With r2SCAN, we obtain for BaSc19As13S7 (Pmmm) a volume of the unit cell of 808.8 Å³ and a number of formula units Z of 1. Calculations on Ni2In5 (C2/m) with SevenNet-0 (machine-learned potential) yield a unit-cell volume (14 atoms) of 294.5 Å³. Calculations on RbO3Br (R3m) with PET-OMAD-S (machine-learned potential) yield a unit-cell volume (hexagonal axes) of 266.4 Å³, a number of atoms in the cell of 15 and a volume per atom of 17.76 Å³. With HSE06, we obtain for PtNi7B4 (Cmm2) a unit-cell volume (24 atoms) of 216.0 Å³.